Simulation summary

Calculations on Na3ScAg2 (space group P4/mmm) with GGA-PBE yield a density of 3.43 g/cm³, an energy above competing phases of 62 meV/atom, a cohesive energy of 2.17 eV/atom and a states at Fermi level of 0.54 per eV per atom.